Simulation summary

We ran HSE06 on Ga on Cd's site next to Na on Cd's site in zinc-blende CdTe (F-43m) (remark: shallow levels aren't counted) and found that its charge state with the lowest formation energy at every EF in the gap is 0 e.